Computed values

C9H12N4O (P-1) | r²SCAN+rVV10 | distance to the next valence band 0.15 eV
ordered Rb0.5K0.5ZnAs0.5P0.5 (P3m1) | r²SCAN+rVV10 | distance to the next valence band 0.00 eV
Cr2NdCsO8 (P2/c) | DFT (r2SCAN) | distance to the next valence band 0.00 eV
BeHgTe2 (Pna21) | r²SCAN+rVV10 | distance to the next valence band 0.01 eV